## YSiF7 [P2_1]
r2SCAN meta-GGA results
hole effective mass at 27° from the a axis: 22 m0